First-principles data

r2SCAN meta-GGA gives ZrNb2N3 in Amm2 a unit-cell volume (12 atoms) of 135.8 Å³.